DFT results

Compound & Space group & System & Functional & Energy of a vacancy of O in a face [eV] \\
\hline
FeKO$_{10}$Si$_4$ & P2$_1$2$_1$2, orthorhombic & element: O & r2SCAN+U & 5.23 \\